* LaFe3CoB4 (Pc), no spin: r2SCAN meta-GGA density 7.17 g/cm³, cohesive energy 5.53 eV/atom, states at Fermi level 0.113 per eV per atom
* AgKPo (Pnma): r²SCAN+rVV10 density 6.47 g/cm³, cohesive energy 2.77 eV/atom
* Pt<sub>4</sub>VMg<sub>3</sub> (I4/mmm): r2SCAN meta-GGA density 12.17 g/cm³, energy above competing phases 110 meV/atom, cohesive energy 4.81 eV/atom, states at Fermi level 0.49 per eV per atom
* Mg<sub>2</sub>Tm<sub>3</sub>Li<sub>5</sub>N<sub>6</sub> (P-3m1): r2SCAN meta-GGA density 6.46 g/cm³, energy above competing phases 52 meV/atom